At the DFT (PBE) level, Li2TaPO6 in R-3 shows a conventional cell volume (hexagonal axes, Z = 3) of 273.6 Å³.
At the DFT (r2SCAN) level, KMoO3 in Cmcm shows a unit-cell volume (80 atoms) of 992.8 Å³.
According to AM05, RbLi2BiBr6 in R-3 has a cell volume (hexagonal axes, Z = 3) of 1024 Å³ and a volume per atom of 34.12 Å³.
At the DFT (r2SCAN) level, Na2AgBiO4 in P2/c shows a cell volume (16 atoms) of 216.6 Å³.